DFT results

formula  space group  method  result
MgCuZn  I4mm  r2SCAN  volume of the unit cell (Z = 2) 89.00 Å³
ScAgTeSe  P2/m  PBEsol  volume of the unit cell (8 atoms) 185.7 Å³
Ca2N2S  C2/c, #15  r2SCAN  volume of the unit cell 349.7 Å³; number of formula units Z 4
A15 Nb3Sb  -  PET-OMAD-S (machine-learned potential)  volume of the unit cell (Z = 2) 143.8 Å³